Simulation summary

1. triclinic CrZrO4 (P1, triclinic): r2SCAN+U electrons per atom (filled shells, Cr 3d) 3.9, band centre from the valence band top (filled shells, Cr 3d) -3.27 eV, electrons per atom (filled shells, Zr 4d) 1.7, band centre from the valence band top (filled shells, Zr 4d) -4.01 eV, electrons per atom (filled shells, O 2p) 4.9, band centre from the valence band top (filled shells, O 2p) -3.20 eV